Calculated properties

Q: What does PET-OMAD-S (machine-learned potential) give for ZrVN [P4/nmm, No. 129]?
A: The bulk elastic modulus is 208 GPa.

Task: estimate the DFT-PBEsol result for TaNbCN [P3m1, No. 156].
Answer: electrical resistivity at 300 K 26.3 uOhm cm

Q: What does r²SCAN+U give for MnB₂O₄ [P2₁, No. 4]?
A: The ΔH_f is -2.50 eV per atom.

Q: What does DFT-r2SCAN give for K₂LiAlH₆ [R3̄m, No. 166]?
A: The G is 24.4 GPa and the Young's modulus (Y) is 57 GPa.

Q: What does DFT-PBE give for CaCu₂O₄ [I4₁/a, No. 88]?
A: The ρ is 4.82 g/cm3, the ΔE vs. competing phases is -53 meV/atom and the crystal binding energy relative to isolated atoms is 4.36 eV per atom.

Task: estimate the DFT-r2SCAN result for Hf₂TaO₂N₃ [Cmcm, No. 63].
Answer: ρ 9.43 g/cm3 and crystal binding energy relative to isolated atoms 7.50 eV per atom

Q: What does DFT-r2SCAN give for CaMgZr₂N₄ [R3̄m, No. 166]?
A: The ΔH_f is -1.68 eV per atom.

In the lab, K2Si2O5 (γ) shows a formation enthalpy of -593.5 kcal/mol (298 K).
Task: estimate the r²SCAN+rVV10 result for K2Si2O5 [Cc].
Answer: ΔH_f -2.77 eV per atom

Task: estimate the VASP (PBEsol) result for GeSi alloy (Si fraction: 10%, dopant: Ga, doping level: 10^19.92/cm³, growth temperature: 900 °C) (remark: in holes, at the solubility limit).
Answer: log₁₀(doping limit/cm⁻³) 20.93

Task: estimate the DFT-r2SCAN result for SrAc2O4 [R3m].
Answer: ρ 7.75 g/cm3, ΔE vs. competing phases 101 meV/atom and crystal binding energy relative to isolated atoms 6.21 eV per atom

As measured, BaMnS2 (Pnma) has a density of 4.19 g/cm³ (SrZnO2 type, X-ray diffraction).
Task: estimate the DFT-r2SCAN result for BaMnS₂ [Pnma, No. 62].
Answer: ρ 4.19 g/cm3 and crystal binding energy relative to isolated atoms 4.61 eV per atom

Task: estimate the PBE+D3(BJ) result for neutral interstitial hydrogen in α-titanium trichloride (32-atom simulation cell, Ti-rich chemical potentials).
Answer: ΔE_f 0.54 eV

Q: What does DFT-HSE06 give for LiSmSe₂ [P3m1, No. 156] (remark: 4f levels left out)?
A: The calculated E_gap is 2.83 eV.

In experiments on ZnP2 (P43212), the density is 3.51 g/cm³ (tetragonal).
Task: estimate the DFT-r2SCAN result for tetragonal zinc diphosphide.
Answer: ρ 3.59 g/cm3, ΔE vs. competing phases -122 meV/atom and crystal binding energy relative to isolated atoms 3.08 eV per atom

Task: estimate the DFT-r2SCAN result for Na₂Pd [I4/mcm, No. 140].
Answer: photon-energy span of the hyperbolic band 0.00 eV, C*_ab 5, lightness in CIE L*a*b* colour space 80, redness (a*) 1, color coordinate b* 5 and plasma energy (minimum over polarisation directions) 4.02 eV

Task: estimate the DFT-r2SCAN result for Hf₂Rh₂SiTe [P4̄m2, No. 115].
Answer: ρ 10.31 g/cm3 and crystal binding energy relative to isolated atoms 6.02 eV per atom

Task: estimate the r²SCAN+rVV10 result for CsTmS₂ [R3̄m, No. 166].
Answer: energy liberated on incorporation of O₂ 5.94 eV per molecule and first-step gravimetric O₂ capacity 4.4 %

Task: estimate the DFT-PBEsol result for Ag₆NAs [P6̄m2, No. 187].
Answer: ρ 9.277 g/cm3, average nearest-neighbor distance ⟨d_NN⟩ 2.460 Å, a 4.437 Å, lattice parameter c 7.727 Å and average distance from the Ag site to its first coordination shell 2.740 Å

Task: estimate the DFT-r2SCAN result for WGeSi [I4mm, No. 107].
Answer: ΔH_f -0.06 eV per atom

Q: What does DFT-HSE06 give for YAuO₂ [P6₃/mmc, No. 194]?
A: The calculated E_gap is 3.62 eV.

Q: What does PBE+D4 give for wurtzite indium nitride (uniaxially strained by -0.5% along [0001])?
A: The E_strained − E_unstrained is 0.238 meV/atom and the uniaxial normal stress (compression negative) is -0.826 GPa.

Task: estimate the DFT-r2SCAN result for KBaCu2Te4 [I4mm].
Answer: magnetic moment per atom 0.00 Bohr magnetons per atom

Q: What does DFT-HSE06 give for BaIn₂P₂ [P6₃/mmc, No. 194]?
A: The calculated E_gap is 0.71 eV.

Task: estimate the DFT-r2SCAN result for SmNi₄Sn [F4̄3m, No. 216] (remark: 4f moments left out).
Answer: magnetic moment per atom 0.00 Bohr magnetons per atom